Simulation summary

1. Ca2SnO4 (101) with a ZnF2 (110) overlayer: r2SCAN+rVV10 interfacial work of separation 1.09 J/m², shortest nearest-neighbor distance across the interface 1.88 Å, interface dipole 1.11 eV
2. calcium silver cobalt nitride (Ca2AgCoN2) (No. 47): DFT-r2SCAN ΔH_f -0.56 eV atom⁻¹
3. Cu2P8Se3Br2 (No. 57): r2SCAN+SOC band gap E_g including spin-orbit coupling (r2SCAN) 1.43 eV
4. indium zirconium nitride (InZr2N2) (No. 129), V_{In}[0] center, indium-rich environment: DFT-r2SCAN E_form 0.99 eV